Calculated properties

Ni₂RhPt₅ (space group Pbam) by DFT (r2SCAN) → sizes of spin moments (with spin-orbit coupling, Ni) 0.96 μB, sizes of spin moments (with spin-orbit coupling, Rh) 0.53 μB, sizes of spin moments (with spin-orbit coupling, Pt) 0.19 μB, net spin moment (with spin-orbit coupling) 3.22 μB per formula unit